Computed values

At the PBEsol+DMFT level, MgNi2In in P4/mmm shows an electronic heat capacity coefficient γ of 6.328 mJ/(mol K²).
According to PBEsol+DMFT, Ba2NiGe in Cm has an electronic heat capacity coefficient γ of 6.680 mJ/(mol K²).
At the PBEsol+DMFT level, tetragonal Pt1 Rh2 in I4/mmm shows an electronic heat capacity coefficient γ of 12.552 mJ/(mol K²).
According to PBEsol+DMFT, Ta4FeP in P4/mcc (+2.4% biaxial strain in the (001) plane) has an electronic heat capacity coefficient γ of 15.108 mJ/(mol K²).
According to PBEsol+DMFT, cubic perovskite SrNbO₃ has an electronic heat capacity coefficient γ of 4.185 mJ/(mol K²).
At the PBEsol+DMFT level, orthorhombic Al1 Co2 Si1 in Immm shows an electronic heat capacity coefficient γ of 21.960 mJ/(mol K²).
At the PBEsol+DMFT level, rhombohedral C4 Mo1 Ta1 V2 in R3m shows an electronic heat capacity coefficient γ of 8.160 mJ/(mol K²).
At the PBEsol+DMFT level, trigonal Ba2 Ca1 Nb3 O9 in P-3m1 shows an electronic heat capacity coefficient γ of 11.71 mJ/(mol K²).
At the PBEsol+DMFT level, Cu2NiO2 in P-3m1 shows an electronic heat capacity coefficient γ of 38.455 mJ/(mol K²).
According to PBEsol+DMFT, orthorhombic Al2 Pt1 Ru1 in Cmcm has an electronic heat capacity coefficient γ of 2.808 mJ/(mol K²).
According to PBEsol+DMFT, Rh8Cu in I4/mmm has an electronic heat capacity coefficient γ of 45.432 mJ/(mol K²).
At the PBEsol+DMFT level, C15 NbCr₂ (uniaxial [110] strain of +1%) shows an electronic heat capacity coefficient γ of 10.761 mJ/(mol K²).